DFT results

Within LDA (VWN), berndtite (SnS2) (P-3m1, #164) (-1% (0001) biaxial strain) is found to have a harmonic mean of the directional hole effective masses of 0.878 m_e.

Within WC, BeZnS2 (P3m1) (+3% uniaxial strain along [0001]) is found to have a harmonic mean of the directional hole effective masses of 0.523 m_e, a strain energy of 7.457 meV/atom and an axial stress under uniaxial loading (tensile positive) of 4.947 GPa.